DFT results

BEEF-vdW run on SbNO in Cc, monoclinic finished: softest optical mode frequency at q = 0 (negative if unstable) = 128.2 1/cm